Computed values

Q: What does PET-OMat, harmonic, on a structure that the potential relaxed and DFT didn't give for LaMnNi<sub>2</sub> (R-3m, rhombohedral)?
A: The ω<sub>upper</sub>/ω<sub>lower</sub> of the lowest phonon gap (MLIP, 1 if none) is 1.15, the E<sub>ZP</sub> (ML potential) is 27.5 meV per atom and the S<sub>vib</sub> (298 K, MLIP) is 147.2 J/(mol K).